Calculated properties

compound, symmetry, functional, remark, result
MoO3, C2/m, r²SCAN+rVV10, -, net magnetic moment 0.00 μB/formula unit
Cu2Cr3SbS8, R-3m, r²SCAN+rVV10, other calculations of this phase find no net moment, net magnetic moment 8.69 μB/formula unit
Ag2HgGeTeSe3, P1, r²SCAN+rVV10, -, magnetic moment 0.00 μB/formula unit
Co3Cu3Al2, R-3m, r2SCAN, another spin order may be lower, net magnetic moment 3.99 μB/formula unit
Fe4Ir2GaGe, P-4m2, vdW-DF-cx, -, magnetic moment 9.90 μB/formula unit
BaVCoP2, I-4m2, HSE06, doubtful, total magnetic moment 0.00 μB/formula unit
EuMnSbF, Pmmn, HSE06, -, total magnetic moment 0.00 μB/formula unit
NaAuBr4, P-1, r²SCAN+rVV10, -, total spin moment 0.00 μB/formula unit
KErS2, P63/mmc, PBEsol, another spin order may be lower, total magnetic moment 3.00 μB per formula unit
Sr10Mg4FeMo5O30, P-1, r²SCAN+U, -, magnetic moment per formula unit 0.00 μB
TiTa6Nb, Amm2, r2SCAN, -, magnetic moment 0.00 μB/formula unit
Sn15VTe16, Im-3m, r²SCAN+rVV10, the magnetic order is undecided, total spin moment per formula unit 3.00 μB
VNbO4, Pmma, LDA, another spin order may be lower, total spin moment per formula unit 1.88 μB
Zn2PBr, I-42d, r2SCAN, -, magnetic moment per formula unit 0.00 μB
Cs2SnP2, Ibam, r²SCAN+rVV10, -, total magnetic moment 0.00 μB per formula unit
CaGeH, R-3m, r2SCAN, -, total magnetization 0.00 μB per formula unit
KIr4GaAl2Ge, P4/nmm, r²SCAN+rVV10, -, total spin moment 0.00 μB per formula unit
Ca3UO6, P21/c, r2SCAN, -, net moment 0.00 μB/formula unit
Sc2Ir4PtBeB2, P4/mbm, r2SCAN, -, total magnetization 0.00 μB per formula unit
IrNi5, C2/m, r2SCAN, -, net moment per formula unit 4.74 μB
Pb3Lu2Te2O12, P1, PBE, -, total magnetic moment per formula unit 0.00 μB
CuO, P3121, r²SCAN+U, -, magnetic moment per formula unit 0.00 μB
HfTa2Si2N6, R-3m, r2SCAN, -, magnetic moment 0.00 μB/formula unit
Al(OH)F2, I41/amd, r2SCAN, -, magnetic moment 0.00 μB per formula unit